DFT results

monoclinic HfPu2Se6Tl3 (space group C2/m, No. 12) by r2SCAN+rVV10 -> Fermi-level DOS including spin-orbit effects 0.58 per eV per atom
orthorhombic GaLi3O5Si (space group Pna21, No. 33) by r2SCAN -> C11 162 GPa, C12 61.2 GPa, C13 52.8 GPa, C22 142 GPa, C23 50.6 GPa, C33 170 GPa
triclinic AlGaIn2Se6 (space group P1, No. 1), under 8 GPa pressure by r2SCAN -> lowest zone-center optical phonon frequency (negative if imaginary) 46.02 cm⁻¹, direction-averaged optical dielectric constant 7.526, mean long-wavelength refractive index 2.743
Na3Ca2RhO6 (space group C2/m) by r2SCAN shifted to the HSE06 gap -> computed E_onset − Eg 0.04 eV, threshold energy for direct absorption of 10 per micrometer 1.81 eV, photovoltaic efficiency limit of a 0.5 μm film from direct optical transitions 21.1 %
Ca3Pd3Ge (space group Cmcm) by r2SCAN -> real permittivity ε′ at 633 nm -6.2, imaginary part of the dielectric constant at a wavelength of 633 nm 9.4
triclinic FMnO4S (space group P-1, No. 2) by r2SCAN+U -> CBM effective mass 5.10 m₀
orthorhombic AgGaSc3 (space group Cmcm, No. 63) by r2SCAN -> mean atomic volume 20.6 A^3/atom
tetragonal Nd4O11Re2 (space group P42/n, No. 86) by r2SCAN shifted to the HSE06 gap -> ordinary refractive index at 589 nm 2.57, refractive index nc at 589 nm 2.36
hexagonal Nb3S6Sr (space group P63/mcm, No. 193) by r2SCAN -> electronic density of states at the Fermi level N(EF) 0.39 per eV per atom
monoclinic Er2HfRb2Te6 (space group C2/m, No. 12) by r2SCAN+rVV10 (remark: 4f levels left out) -> energy above hull (E_hull) 19 meV atom⁻¹, volumetric mass density 5.86 g/cm^3, formation energy per atom including spin-orbit coupling -1.420 eV atom⁻¹
C14H12Br2CoO6 (space group C2/c) by r2SCAN+rVV10 -> energy separation to the next valence band of the same spin 0.00 eV, separation of the valence-band edges of the two spin channels 0.41 eV
Pt(110) (Fm-3m) on AlInP2(100) (P-4m2) [zincblende (110)] by r2SCAN+rVV10 with HSE06 band edges (remark: this method failed a lab check: a barrier's change between two metals on one substrate) -> Schottky barrier height for electrons 1.20 eV, Schottky barrier height for holes 0.990 eV
hexagonal AlB4Mo (space group P6/mmm, No. 191), -0.8% uniaxial strain parallel to [1-100] by r2SCAN -> mean atomic volume 8.5 A^3/atom
rhombohedral Co3CrMg2S8 (space group R-3m, No. 166) by r2SCAN shifted to the HSE06 gap -> ordinary refractive index at 589 nm 3.30, refractive index nc at 589 nm 3.19
monoclinic Pu2Rb3Se6Tl (space group C2/m, No. 12) by r2SCAN+rVV10 -> μ_Pu 4.27 Bohr magnetons
GaVO3 (space group P21/m) by r2SCAN+U -> absolute value of the nuclear quadrupole coupling constant of vanadium 7.18 MHz, maximum vanadium nuclear quadrupole resonance (NQR) frequency 1.49 MHz
tetragonal CuNi4Pd3 (space group P4/mmm, No. 123), (103)-oriented surface by r2SCAN -> surface energy 1.79 J m-2
trigonal LaRh3Y2 (space group P-3m1, No. 164) by r2SCAN (remark: metallic, and in good metals electrons carry most of the heat) -> B/G 5.44, longitudinal speed of sound 4.00 km/s, transverse elastic wave velocity vt 1.54 km/s, Debye-averaged speed of sound 1.74 km/s, Debye characteristic temperature 188 K, κL,min 0.52 W/m·K
orthorhombic As3Rb2 (space group Fmmm, No. 69) by r2SCAN's bands fitted to HSE06's (with spin-orbit coupling) -> energy gap Eg of the band structure used, at the HSE06+SOC level 0.93 eV
HfNiGa (space group P-62c) by r2SCAN -> perceptual lightness L* 79, color coordinate a* -1, colour coordinate b* 1, metric chroma C*ab 2
rhombohedral AlTa2V3 (space group R-3m, No. 166) by PBEsol -> computed band gap Eg 0.00 eV
ZrVCl6 (space group P-31c) by r2SCAN + SOC -> magnetocrystalline anisotropy constant -0.015 MJ/m³, magnetic anisotropy energy (MAE) -0.018 meV per magnetic atom
CaI2(0001) (P-3m1)/InGaZnO4(11-20) (R3m) interface by r2SCAN+rVV10 with HSE06 band edges -> valence-band edge of CaI2 above that of InGaZnO4 -0.172 eV, conduction-band edge of CaI2 above that of InGaZnO4 1.12 eV
orthorhombic Ga6ScV6 (space group Immm, No. 71) by r2SCAN -> Js 0.072 T, spin polarization at EF -8 %